First-principles data

Task: estimate the r2SCAN result for SrPt5 [P6/mmm].
Answer: ωp 4.8 eV, Fermi-surface rms of the electron group velocity 0.57 ×10⁶ m/s, logarithmic average phonon frequency ω_log 10 meV, λ-weighted rms phonon frequency √⟨ω²⟩ 12 meV, product λ⟨ω²⟩ of electron-phonon coupling strength and mean-square phonon energy 49 meV² and energy below which phonons contribute 50% of the EPC constant λ 9.9 meV

Task: estimate the PBEsol result for Mn3FeB4 [Pm].
Answer: ħω_p (majority spin) 1.2 eV, majority-spin DOS at EF 0.14 per eV per atom, e–ph coupling parameter λ_maj of majority-spin electrons 0.19, λtr (majority spin) 0.20, plasma frequency of the minority-spin carriers 2.8 eV and minority-spin density of states at the Fermi level 0.28 per eV per atom

Q: What does r2SCAN give for PtBiTe [P2_13, cubic]?
A: The ωp is 3.9 eV, the Fermi-surface rms of the electron group velocity is 0.56 ×10⁶ m/s, the spin-summed Fermi-level DOS is 0.46 per eV per atom, the electron-phonon coupling strength is 0.44, the electron-phonon coupling parameter for transport is 0.44 and the energy below which phonons contribute 50% of the transport coupling constant λtr is 8.5 meV.

Task: estimate the PBEsol+SOC result for Y2RuIrIn [Imm2].
Answer: ωp 2.9 eV, Fermi-surface rms of the electron group velocity 0.35 ×10⁶ m/s, spin-summed Fermi-level DOS 0.56 per eV per atom, electron-phonon coupling strength 0.44, electron-phonon coupling parameter for transport 0.42 and energy below which phonons contribute 50% of the transport coupling constant λtr 13 meV

Q: What does r2SCAN give for WSi [P4/nmm, tetragonal]?
A: The ωp is 3.4 eV, the Fermi-surface rms of the electron group velocity is 0.60 ×10⁶ m/s, the logarithmic average phonon frequency ω_log is 22 meV, the λ-weighted rms phonon frequency √⟨ω²⟩ is 27 meV, the product λ⟨ω²⟩ of electron-phonon coupling strength and mean-square phonon energy is 120 meV² and the energy below which phonons contribute 50% of the EPC constant λ is 21 meV.

Task: estimate the r2SCAN result for AlGa4Rh [I4/mcm, tetragonal].
Answer: ωp 4.1 eV, Fermi-surface rms of the electron group velocity 0.52 ×10⁶ m/s, logarithmic average phonon frequency ω_log 13 meV, λ-weighted rms phonon frequency √⟨ω²⟩ 16 meV, product λ⟨ω²⟩ of electron-phonon coupling strength and mean-square phonon energy 220 meV² and energy below which phonons contribute 50% of the EPC constant λ 14 meV

Q: What does r2SCAN give for HgPdLa [P-62m, hexagonal]?
A: The plasma frequency along the a axis is 3.0 eV and the plasma frequency ωp along c is 4.3 eV.

Q: What does r2SCAN give for cuprostibite (dicopper antimonide)?
A: The ωp is 6.5 eV, the Fermi-surface rms of the electron group velocity is 0.99 ×10⁶ m/s, the spin-summed Fermi-level DOS is 0.27 per eV per atom, the electron-phonon coupling strength is 0.32, the electron-phonon coupling parameter for transport is 0.34 and the energy below which phonons contribute 50% of the transport coupling constant λtr is 12 meV.

Task: estimate the PBEsol result for EuAuP [P63/mmc].
Answer: ħω_p (majority spin) 1.5 eV, majority-spin DOS at EF 0.31 per eV per atom, e–ph coupling parameter λ_maj of majority-spin electrons 0.17, λtr (majority spin) 0.19, plasma frequency of the minority-spin carriers 0.70 eV and minority-spin density of states at the Fermi level 0.011 per eV per atom

Task: estimate the r2SCAN result for YNi4B [P6/mmm].
Answer: ωp 3.6 eV, Fermi-surface rms of the electron group velocity 0.41 ×10⁶ m/s, spin-summed Fermi-level DOS 0.36 per eV per atom, electron-phonon coupling strength 0.23, electron-phonon coupling parameter for transport 0.22 and energy below which phonons contribute 50% of the transport coupling constant λtr 17 meV

Task: estimate the r2SCAN result for CaBe2Ge2-type Ni2SmAs2.
Answer: ωp 4.0 eV, Fermi-surface rms of the electron group velocity 0.55 ×10⁶ m/s, logarithmic average phonon frequency ω_log 11 meV, λ-weighted rms phonon frequency √⟨ω²⟩ 14 meV, product λ⟨ω²⟩ of electron-phonon coupling strength and mean-square phonon energy 93 meV² and energy below which phonons contribute 50% of the EPC constant λ 9.6 meV

Q: What does PBEsol+SOC give for Mg4AuIn2 [I4/mmm]?
A: The plasma frequency along the a axis is 7.2 eV and the plasma frequency ωp along c is 5.3 eV.

Q: What does r2SCAN give for Zn3Cu2Zr [P6/mmm, hexagonal]?
A: The plasma frequency along the a axis is 4.0 eV and the plasma frequency ωp along c is 5.5 eV.